DFT results

With HSE06 + spin-orbit coupling, we obtain for holes in ScAlTeO6 (P-31c) a 300 K Seebeck coefficient when doped to 1e+18 carriers per cubic centimeter of 762 μV K⁻¹, a 300 K Seebeck coefficient when doped to 1e+19 carriers per cubic centimeter of 564 μV K⁻¹, a 300 K Seebeck coefficient when doped to 1e+20 carriers per cubic centimeter of 366 μV K⁻¹ and a 300 K Seebeck coefficient when doped to 1e+21 carriers per cubic centimeter of 173 μV K⁻¹.